DFT results

* rhombohedral Ca3PdAu8 (R3m): DFT (r2SCAN) L* value 79, redness (a*) 4, CIELAB b* -1, metric chroma C*ab 5
* tetragonal Mg4TaPd5 (P4/mmm): DFT (r2SCAN) L* value 84, redness (a*) -3, CIELAB b* 9, metric chroma C*ab 10
* tetragonal YAg3 (I4/mmm): DFT (r2SCAN) L* value 80, redness (a*) -3, CIELAB b* 11, metric chroma C*ab 11
* cubic TaMoFe4 (F-43m): DFT (r2SCAN) L* value 82, redness (a*) -1, CIELAB b* 0.00, metric chroma C*ab 1
* tetragonal Ba2PdAu3Sb4 (P-4m2): r²SCAN+rVV10 L* value 72, redness (a*) -2, CIELAB b* -4, metric chroma C*ab 4
* monoclinic CuAg3 (C2/m): DFT (r2SCAN) L* value 93, redness (a*) 1, CIELAB b* 15, metric chroma C*ab 15
* Ba2Pd6GaAs (R-3m): DFT (r2SCAN) L* value 75, redness (a*) 0.00, CIELAB b* -1, metric chroma C*ab 1
* monoclinic Pd2Ag4Au3 (C2/m): DFT (r2SCAN) L* value 81, redness (a*) 2, CIELAB b* 5, metric chroma C*ab 6
* Ta2MoRh (P4/mmm): DFT (r2SCAN) L* value 82, redness (a*) -3, CIELAB b* 3, metric chroma C*ab 5
* hexagonal TbTc2 (P6_3/mmc): DFT (r2SCAN) L* value 84, redness (a*) 0.00, CIELAB b* 2, metric chroma C*ab 2
* rhombohedral PtVS2 (R-3m): DFT (r2SCAN) L* value 78, redness (a*) 0.00, CIELAB b* 6, metric chroma C*ab 6
* cubic HfCu4Ag (F-43m): DFT (r2SCAN) L* value 81, redness (a*) 4, CIELAB b* 3, metric chroma C*ab 5
* cubic Ca3AlO (Pm-3m): DFT (r2SCAN) L* value 62, redness (a*) -1, CIELAB b* -15, metric chroma C*ab 15
* tetragonal La2Pd5Sn2 (P4/mmm): DFT (r2SCAN) L* value 76, redness (a*) 6, CIELAB b* 4, metric chroma C*ab 7
* orthorhombic LaMg2Pd (Cmcm): DFT (r2SCAN) L* value 83, redness (a*) -1, CIELAB b* 5, metric chroma C*ab 5
* tetragonal BaPd2GeSb (P4/nmm): DFT (r2SCAN) L* value 80, redness (a*) -4, CIELAB b* 40, metric chroma C*ab 40